Simulation summary

formula; symmetry; case; method; remark; result; experiment
tungsten trioxide; Pnma; -; r2SCAN meta-GGA; -; bulk modulus 44 GPa; WO3 (P21/c): bulk modulus 27 GPa
rocksalt zirconium carbide; -; point defect Sc_Zr, 1/16 substitution; OFR2; doubtful: it includes the strain energy of another functional's geometry; substitution energy 0.92 eV; -
CaMg8Al4; I4/mmm; -; r2SCAN meta-GGA; -; "electrons per atom (filled shells, Al 3p) 3.3; band centre from the Fermi level (filled shells, Al 3p) -2.92 eV"; -
intermetallic CrAl3; C2/m; -; r2SCAN meta-GGA; -; net moment 0.00 μB/atom; -
intermetallic Sc4PtIn12; Im-3m; -; r2SCAN meta-GGA; -; bulk modulus 72 GPa; -
sphalerite zinc selenide; -; -; optB86b-vdW; -; TO phonon at Γ 202 cm⁻¹; zone-centre TO phonon 207 cm⁻¹
Zn2MoSiN4; Pm; -; r2SCAN meta-GGA; -; calculated band gap 0.00 eV; -
Li5Sc4TiRh4TlSn5; I-4; -; r2SCAN meta-GGA; -; bulk modulus 101 GPa; -
ordered Zr0.5Ti0.5S3; Pm; -; HSE06 hybrid DFT; -; "calculated least direct gap 1.50 eV; calculated band gap with spin-orbit coupling 1.47 eV"; -
Pt2Sb; Cmc21; -; r2SCAN meta-GGA; -; volume 18.4 Å³/atom; -
BaCaSn2O6; Imm2; -; r2SCAN meta-GGA; -; energy of formation -2.43 eV/atom; -
barium platinum antimonide (BaPtSb2); Cmcm; -; r2SCAN+rVV10; -; "colour CIELAB (L*) 73; colour CIELAB (a*) 0.00; colour CIELAB (b*) 2; colour CIELAB (C*) 2"; -